Calculated properties

According to r²SCAN, the lithium strontium selenide Li2SrSe2 in P-3m1 has a unit cell volume of 116.1 Å³ and a number of atoms in the cell of 5. According to r2SCAN+rVV10, the hafnium boride Hf3B4 in Immm has a cell volume of 161.4 Å³ and a number of formula units Z of 2. At the r2SCAN+U+rVV10 level, potassium manganese chloride in Pnma shows a cell volume of 486.6 Å³ and a number of atoms in the cell of 20. According to PET-OMat-S (machine-learned potential), Fe2Co2Sn in R-3m has a volume of the conventional unit cell (hexagonal axes) of 196.6 Å³, a number of formula units Z of 3 and a volume per atom of 13.11 Å³. At the GGA-PBEsol level, Sc2BC2 in I4/mmm shows a conventional cell volume of 115.5 Å³ and a number of atoms in the cell of 10. According to r²SCAN, the platinum silicide Pt4Si in P4/nmm has a unit-cell volume (Z = 2) of 153.9 Å³ and a volume per atom of 15.39 Å³. According to PET-OMat-S (machine-learned potential), SrIrRh2In4 in C2/m has a unit cell volume (16 atoms) of 352.0 Å³. At the r²SCAN level, Mg2Pb2SSe3 in P3m1 shows a volume of the conventional unit cell (8 atoms) of 248.5 Å³. At the r²SCAN level, intermetallic Ca4RhGa3 in Pmm2 shows a cell volume V of 201.5 Å³ and a number of atoms in the cell of 8. According to r2SCAN+rVV10, the sodium calcium tin chloride NaCaSnCl5 in Cm has a volume of the conventional unit cell (Z = 2) of 453.8 Å³. At the GGA-PBE level, intermetallic TiCoNi2Al2 in Amm2 shows a unit cell volume (Z = 2) of 151.8 Å³. According to HSE, LuSi in Cmcm has a cell volume V of 160.9 Å³ and a number of formula units Z of 4.